Crystal & Space group & Case & Method & Remark & Result & lab value \\
\hline
IrB (iridium monoboride) & P6$_{3}$/mmc & - & DFT (r2SCAN) & - & mass density 16.19 g/cm³; energy above the convex hull of competing phases 36 meV atom⁻¹; cohesion energy 6.88 eV per atom; D(E$_{F}$) 0.14 per eV per atom & - \\
Ni$_{2}$LiNaF$_{6}$ & R3 & - & r2SCAN+U & - & magnetic moment per atom 0.00 μB per atom & - \\
TiPdSi & F-43m & (110) surface, 10.3 Å film & DFT-PBEsol & - & surface formation energy 2.23 J m⁻² & - \\
MgBi$_{2}$Te$_{4}$ & P3m1 & - & r2SCAN+rVV10 & - & mass density 6.53 g/cm³; energy above the convex hull of competing phases 63 meV atom⁻¹; cohesion energy 2.84 eV per atom & - \\
CrMnLi$_{4}$O$_{6}$ & C2 & - & r2SCAN+U & - & mean atomic volume 8.3 Å³/atom & - \\
Li4BaNi & P4/nbm & - & DFT (r2SCAN) & - & mean atomic volume 24.3 Å³/atom & - \\
K$_{4}$Po$_{3}$ & P6$_{3}$/mmc & - & r2SCAN, of the electrons alone, at long wavelengths & - & Δn 0.795; optical index n 2.181 & - \\
ScO(OH)·H$_{2}$O & P2$_{1}$ & element: O & r2SCAN, with a core hole & - & site-averaged oxygen 1s XPS binding energy calculated with a core hole 529.14 eV; range of O 1s core-level binding energies across sites 2.73 eV & - \\
cotunnite titanium dioxide & - & - & hybrid DFT (HSE06) & - & computed minimum direct band gap 3.41 eV & TiO2 (anatase, I41/amd): smallest direct gap 3.5 eV \\
Li$_{8}$SnO$_{6}$ (octalithium stannate) & R$\bar{3}$ & - & r2SCAN+rVV10 & - & magnetic moment per atom 0.00 μB per atom & - \\
TiSiC$_{2}$ & R3m & +1.5% biaxial strain in the (0001) plane, other dimensions held & GW (G₀W₀@PBE) & - & computed direct gap E$_{g}$,dir 1.964 eV & - \\
Re$_{2}$AlO$_{6}$ & P2$_{1}$/c & - & DFT (r2SCAN) & - & mean atomic volume 10.2 Å³/atom & - \\
Cu$_{2}$AlTi & P4mm & on the lattice of TiCoCu2 & DFT-PBEsol & - & basal-plane resistivity scaling figure of merit (ρ$_{0λ}$) 10.34 10⁻¹⁶ Ω m²; ρλ along the c-axis 15.07 10⁻¹⁶ Ω m² & - \\
RbSb$_{4}$F$_{13}$ & I$\bar{4}$ & - & DFT (r2SCAN) & - & magnetic moment per atom 0.00 μB per atom & - \\
MoCr$_{3}$Li$_{4}$O$_{8}$ & C2 & - & hybrid DFT (HSE06) & - & computed E$_{g}$ 3.22 eV & - \\
PdTiB & Cmcm & - & DFT (r2SCAN) & - & highest zone-centre vibrational wavenumber excluding the longitudinal-optical (LO) shift 865 cm⁻¹; wavenumber of the softest optical phonon 126 cm⁻¹; root-mean-square vibrational frequency 377 cm⁻¹ & - \\
Ta$_{2}$CaK$_{2}$O$_{7}$ & I4/mmm & - & DFT (r2SCAN) & - & mean atomic volume 14.1 Å³/atom & - \\
Sm3WO6(BO3) & P63 & - & hybrid DFT (HSE06) & 4f levels left out & computed minimum direct band gap 4.93 eV & - \\
MgCr$_{2}$O$_{4}$ (magnesium chromite) & I4$_{1}$/amd & F$_\text{O}$ defect, 1 in 16 & DFT-PBEsol & - & net spin magnetic moment per cell 0.964 Bohr magnetons; largest single-site spin moment (m$_{max}$) 2.522 Bohr magnetons & - \\
Cd$_{3}$La$_{2}$Cl$_{12}$ & P$\bar{3}$ & no spin & r2SCAN+rVV10 & - & bulk modulus B 35 GPa & - \\
Ta$_{2}$Bi$_{3}$N$_{3}$O$_{4}$ & I$\bar{4}$m2 & - & PW91 & - & electronic density of states near the Fermi level (within about 0.4 eV) 0.190 states/eV per atom & - \\
MoPbCa$_{2}$O$_{6}$ & R3 & - & hybrid DFT (HSE06) & - & computed minimum direct band gap 3.47 eV; computed electronic band gap E$_{g}$ with SOC included 3.16 eV & - \\
ScTlS$_{2}$ & R$\bar{3}$m & temperature: 600, bands: hse06, carriers: electrons, doping: 19 & strained cells' stresses (r2SCAN+rVV10) & - & longitudinal elastic stiffness given to AMSET 105 GPa & - \\
InSc$_{4}$YN$_{6}$ & C2 & - & revPBE & - & electron effective mass 0.34 m0 & - \\